Calculated properties

ordered In0.25Ga0.75S (P2_1/m, #11) (temperature: 300) was studied in HSE06 hybrid DFT, where its κL along c at 300 K (HSE06, phonon BTE) equals 2.48 W/mK.